Simulation summary

Task: estimate the MACE-MPA-0 (machine-learned potential) result for Cu3BiS4 (space group P-43m).
Answer: unit-cell volume (8 atoms) 163.9 Å³ and volume per atom 20.49 Å³

Task: estimate the GGA-PBEsol result for Sc2FeGe4Sn2 (space group I4/mmm).
Answer: unit cell volume 340.1 Å³, number of formula units Z 2 and volume per atom 18.89 Å³

Task: estimate the revPBE result for α-Li2IrO3 (space group C2/m).
Answer: volume of the unit cell 228.0 Å³, number of formula units Z 4 and volume per atom 9.500 Å³

Task: estimate the r²SCAN result for PbTa3 (space group Cmcm).
Answer: unit cell volume 306.8 Å³, number of atoms in the cell 16 and volume per atom 19.17 Å³

Task: estimate the r2SCAN+D3(BJ) result for CsRb3Te2 (space group P-4m2).
Answer: unit cell volume 317.0 Å³ and number of formula units Z 1

Q: What does r²SCAN give for Cu2In (space group Cmcm)?
A: The volume of the conventional unit cell (12 atoms) is 179.7 Å³.

Q: What does PET-MAD-S 1.6 (machine-learned potential) give for GeMgN2 (space group P3m1)?
A: The unit cell volume (4 atoms) is 47.82 Å³.

Q: What does GGA-PBE give for LaPb4Pt4Y (space group P4mm)?
A: The unit cell volume is 254.1 Å³ and the number of formula units Z is 1.

Task: estimate the GFN1-xTB (tight binding) result for C5HfSi4 (space group R3m).
Answer: cell volume V (hexagonal axes) 368.3 Å³, number of formula units Z 3 and volume per atom 12.28 Å³

Task: estimate the r²SCAN result for Al3Ge4MgSr2 (space group P-4m2).
Answer: unit cell volume 222.3 Å³ and number of atoms in the cell 10

Q: What does WC give for O3PSc (space group R3m)?
A: The volume of the unit cell (hexagonal axes, 15 atoms) is 211.0 Å³.

Q: What does HSE give for Ti4Si3Ge (space group Cmmm)?
A: The conventional cell volume (16 atoms) is 236.3 Å³.